Compound; Space group; Functional; Result
triclinic Ga2BaSiS6; No. 1; HSE06+D3; unit-cell volume (Z = 1) 218.9 Å³
tetragonal AgIr3Ti8; No. 123; LDA; "unit cell volume 179.4 Å³; number of atoms in the cell 12"
triclinic Sn15FeBi16O56; No. 2; r2SCAN; "unit cell volume 1209 Å³; number of atoms in the cell 88; volume per atom 13.74 Å³"
monoclinic Ga2NiP3; No. 8; PET-OMat-S (machine-learned potential); "unit cell volume (24 atoms) 458.9 Å³; volume per atom 19.12 Å³"
rhombohedral Al6GaP7; No. 160; PBEsol; "cell volume V (hexagonal axes, 42 atoms) 857.6 Å³; volume per atom 20.42 Å³"
tetragonal AuTl2PTe4; No. 121; r²SCAN+rVV10; "cell volume V 481.1 Å³; number of atoms in the cell 16; volume per atom 30.07 Å³"
orthorhombic Ta2CaSrO6; No. 44; r2SCAN; "volume of the unit cell 255.4 Å³; number of formula units Z 2"
orthorhombic CdSiSbAs; No. 24; PBEsol; "cell volume 428.0 Å³; number of atoms in the cell 16"
half-Heusler SnNiHf; No. 216; PBE; "unit-cell volume 230.7 Å³; number of atoms in the cell 12"
tetragonal Zr2MgBaO6; No. 121; r2SCAN; "unit-cell volume 266.5 Å³; number of formula units Z 2"
monoclinic MoMn2O5; No. 12; r²SCAN+U; "unit cell volume 490.6 Å³; number of atoms in the cell 32"
tetragonal Sn3La6O2; No. 139; r2SCAN; unit cell volume (Z = 2) 643.9 Å³
tetragonal InGa2Zr; No. 123; LDA; "unit cell volume 71.87 Å³; number of formula units Z 1"
cubic Sc4Sb3Te; No. 221; r²SCAN+rVV10; conventional cell volume (Z = 1) 200.6 Å³
monoclinic Sn3BaS4; No. 11; r²SCAN+rVV10; "conventional cell volume 417.8 Å³; number of atoms in the cell 16"
tetragonal AlMnFe2; No. 139; r2SCAN; "conventional cell volume (8 atoms) 101.2 Å³; volume per atom 12.65 Å³"
tetragonal Sn2CaS3; No. 139; PET-OMat-S (machine-learned potential); "cell volume V 295.7 Å³; number of atoms in the cell 12"
tetragonal Fe5B2Si; No. 140; PBE; "unit cell volume 312.0 Å³; number of atoms in the cell 32; volume per atom 9.750 Å³"
trigonal MgCdSSe; No. 156; MACE-MPA-0+D3(BJ) (machine-learned potential); "conventional cell volume 102.6 Å³; number of formula units Z 1; volume per atom 25.65 Å³"
rhombohedral NiCoSi4; No. 166; PET-OMat-S (machine-learned potential); "conventional cell volume (hexagonal axes, 18 atoms) 233.2 Å³; volume per atom 12.95 Å³"
cubic NiPdSi; No. 216; PBEsol; "cell volume 168.6 Å³; number of atoms in the cell 12"
cubic Mg4SeO3; No. 221; PBEsol; unit cell volume (Z = 1) 100.4 Å³
La3InC; Pm-3m; r2SCAN; "conventional cell volume 145.6 Å³; number of formula units Z 1"
orthorhombic ScCe2B5; No. 51; PBE; cell volume V (Z = 2) 204.3 Å³
tetragonal In2Pt2AgCd; No. 115; HSE06; "unit cell volume 129.0 Å³; number of formula units Z 1"
HgCd3Se4; C2/m; r²SCAN+rVV10; "volume of the unit cell 425.3 Å³; number of formula units Z 2; volume per atom 26.58 Å³"
orthorhombic CdNaAs; No. 62; PET-MAD-S 1.6 (machine-learned potential); "unit cell volume 270.7 Å³; number of atoms in the cell 12"
trigonal TiTa2Ge3C6; No. 156; r2SCAN; "conventional cell volume 155.3 Å³; number of formula units Z 1"
rhombohedral TaBiCs4Cl12; No. 166; PBE; "cell volume (hexagonal axes, 54 atoms) 1998 Å³; volume per atom 37.00 Å³"
C15 Cr2Nb; No. 227; r2SCAN; volume of the conventional unit cell (24 atoms) 328.1 Å³
monoclinic Cu2RbCs3P2; No. 6; PBEsol+U; "volume of the conventional unit cell 245.0 Å³; number of formula units Z 1"
hexagonal Pt6WV; No. 187; SCAN; "unit cell volume 115.7 Å³; number of atoms in the cell 8"